| crystal | space group | theory | B_0 [GPa] |
|---|---|---|---|
| Li2PbBr4 | C2/m, monoclinic | PET-MAD-S 1.6 (machine-learned potential) | 16 |
| Rh2In2Sn | P-3m1, trigonal | r²SCAN+rVV10 | 141 |
| Mg3HgTe4 | P-43m, cubic | r²SCAN+rVV10 | 40 |
| Fe2HfAl | Fm-3m | r2SCAN | 122 |
| GeVSe3 | P21/m, monoclinic | r²SCAN+rVV10 | 40 |
| AgZnSb | Aem2, orthorhombic | r2SCAN | 59 |
| Rh3Ge | I4/mcm | r2SCAN | 239 |
| GaV2O5 | C2/c | r²SCAN+U | 155 |